Computed values

r2SCAN run on tetragonal Pd₂Ti in I4/mmm finished: plasma frequency = 4.48 eV, rms Fermi velocity = 4.27 ×10⁵ m/s, resistivity times mean free path = 11.6 ×10⁻¹⁶ Ω m², lowest plasma frequency = 3.23 eV, highest plasma frequency = 4.98 eV, resistivity times mean free path along best axis = 9.39 ×10⁻¹⁶ Ω m²
optB86b-vdW run on Sc2Se3 in C2/c finished: calculated band gap = 0.57 eV; vs measured: Sc2Se3 (Fddd): band gap = 2.13 eV
perturbation theory (r2SCAN) run on zinc blende gallium monophosphide in F-43m, temperature: 300, bands: hse06, carriers: holes, doping: 19 finished: electronic permittivity, as AMSET was given it = 9.4
r2SCAN+rVV10 shifted to the HSE06 gap run on Cs2RbTl3Cl6 in C2/m finished: refractive index at 589 nm (at 35° from c) = 1.83, refractive index at 589 nm (at 46° from a) = 1.84, refractive index at 589 nm (along b) = 1.84
r2SCAN run on hexagonal Cr₃ZrGe₂ in P6₃/mmc finished: colour CIELAB (L*) = 77, colour CIELAB (a*) = 3, colour CIELAB (b*) = 2, colour CIELAB (C*) = 4
RPA@PBEsol run on tetragonal CoMo₂Ta₃ in P4/mmm (remark: doubtful: it includes the strain energy of another functional's geometry) finished: formation energy = -0.16 eV/atom
r2SCAN run on orthorhombic CuTiP in Pnma finished: mean interband ε2 from 800 to 2500 nm = 36
r2SCAN+rVV10 run on tetragonal Bi₄Cu₂YLa in P4mm finished: states at Fermi level with spin-orbit coupling = 0.29 per eV per atom